Calculated properties

Calculations on Fe₃Al₂Ga [P3̄m1, no. 164] with LDA yield a formation energy per atom of -0.36 eV/atom.
With r²SCAN, we obtain for CeIr₃ [R3̄m, no. 166] a formation energy per atom of -0.66 eV/atom.
With r²SCAN, we obtain for Mn5Co6As [Immm] a formation energy per atom of -0.17 eV/atom.
Calculations on Ti3MnN [Pm-3m] with r²SCAN yield a formation energy per atom of -0.89 eV/atom.